First-principles data

Calculations on a self-trapped electron polaron in MgBaTe$_2$ [Pnma, no. 62] with r2SCAN+rVV10 (remark: no self-trapped carrier was found) yield a stabilisation energy of the self-trapped state of 0.00 eV.